{"compound": "PaMnSi", "space_group": "Pnma, no. 62", "method": "r²SCAN", "unit cell volume (Z = 4) [Å³]": 216.6, "volume per atom [Å³]": 18.05}
{"compound": "Ca4Ni3Zn", "space_group": "Pmm2, no. 25", "method": "r²SCAN", "conventional cell volume [Å³]": 182.9, "number of atoms in the cell": 8}
{"compound": "Th2BeAl2Si", "space_group": "Imm2", "method": "r²SCAN", "unit cell volume (12 atoms) [Å³]": 254.5, "volume per atom [Å³]": 21.21}
{"compound": "Ba2ErCu4O8", "space_group": "Cmmm, no. 65", "method": "r²SCAN", "unit cell volume (Z = 2) [Å³]": 399.9}
{"compound": "Y2Ag2HfZrS8", "space_group": "C2/m, no. 12", "method": "SCAN+rVV10", "unit-cell volume (28 atoms) [Å³]": 645.9}
{"compound": "LiYAuIn", "space_group": "F-43m, no. 216", "method": "LDA", "unit cell volume (16 atoms) [Å³]": 299.4}
{"compound": "Mn5Fe", "space_group": "P-62m", "method": "r²SCAN", "volume of the conventional unit cell (6 atoms) [Å³]": 61.83}
{"compound": "Rb2PdO2", "space_group": "Cmc2_1, no. 36", "method": "r2SCAN+D3(BJ)", "unit-cell volume (20 atoms) [Å³]": 360.1}
{"compound": "CoFePtNi", "space_group": "P2/m, no. 10", "method": "EAM (force field)", "unit cell volume (4 atoms) [Å³]": 46.94}
{"compound": "KAg2TlSe2", "space_group": "P-3m1, no. 164", "method": "r²SCAN", "volume of the unit cell [Å³]": 160.4, "number of formula units Z": 1}
{"compound": "AuBiCr2O6", "space_group": "R3, no. 146", "method": "PBE+U", "cell volume (hexagonal axes, 30 atoms) [Å³]": 364.5}
{"compound": "chalcopyrite AgGaS2", "method": "PBEsol", "cell volume [Å³]": 334.8, "number of atoms in the cell": 16, "volume per atom [Å³]": 20.92}
{"compound": "AgGaGe5", "space_group": "P4/mmm, no. 123", "method": "HSE06", "cell volume V [Å³]": 136.9, "number of atoms in the cell": 7}
{"compound": "CrVAs2", "space_group": "P-3m1, no. 164", "method": "PET-OMat-S (machine-learned potential)", "unit cell volume [Å³]": 63.33, "number of formula units Z": 1, "volume per atom [Å³]": 15.83}
{"compound": "Ga2AlP2Sb", "space_group": "I-4m2, no. 119", "method": "PET-OMat-S (machine-learned potential)", "cell volume V (Z = 2) [Å³]": 283.7, "volume per atom [Å³]": 23.65}
{"compound": "CsKSn2Bi2", "space_group": "P3m1, no. 156", "method": "HSE06", "unit cell volume [Å³]": 248.5, "number of formula units Z": 1, "volume per atom [Å³]": 41.42}